{"formula": "cubic barium tin oxide", "sg": "#221", "xc": "B3LYP", "Debye characteristic temperature [K]": 500, "measured": "Debye temperature 522 K (cubic, ceramic, from elastic constants)"}
{"formula": "Mn3Sn", "sg": "#194", "xc": "HSE06+D3", "remark": "D3 may have made this false; near a switch in D3", "Debye characteristic temperature [K]": 327}
{"formula": "alpha-titanium", "sg": "#194", "xc": "r2SCANh", "Debye characteristic temperature [K]": 487, "measured": "Debye temperature 420 K (low-temperature value)"}